orthorhombic Pd3Sn2P (Cmc21, #36)
functional: r²SCAN
volume of the unit cell: 438.0 Å³
number of atoms in the cell: 24

Pb2SbBr (P3m1)
functional: RPBE
volume of the conventional unit cell: 167.8 Å³
number of formula units Z: 1

Ca2Co2SiO7 (P-421m)
functional: PBE+U
unit cell volume: 317.0 Å³
number of formula units Z: 2

Ag3Cr2F12 (P-31m)
functional: r2SCAN+U
unit cell volume: 361.1 Å³
number of atoms in the cell: 17

TaIrSi (F-43m)
functional: r²SCAN
unit-cell volume: 206.9 Å³
number of atoms in the cell: 12
volume per atom: 17.24 Å³

K4NpPu3O12 (C2/m)
functional: r2SCAN+U
volume of the conventional unit cell (Z = 2): 625.6 Å³

rhombohedral In6PAs5 (R3, #146)
functional: HSE06
cell volume (hexagonal axes): 1006 Å³
number of atoms in the cell: 36
volume per atom: 27.94 Å³

orthorhombic TlMnAuS2 (Cmme, #67)
functional: r²SCAN
volume of the conventional unit cell (20 atoms): 467.6 Å³

hexagonal LiBeSb (P63mc, #186)
functional: HSE06
unit cell volume: 99.96 Å³
number of atoms in the cell: 6

tetragonal BaRh2GeAs (I4mm, #107)
functional: rev-vdW-DF2
cell volume V (Z = 2): 219.7 Å³

tetragonal MgZn2S3 (P-4m2, #115)
functional: r²SCAN
cell volume: 246.7 Å³
number of atoms in the cell: 12

triclinic NaAgAs2S4 (P1, #1)
functional: r²SCAN
unit cell volume (Z = 1): 174.9 Å³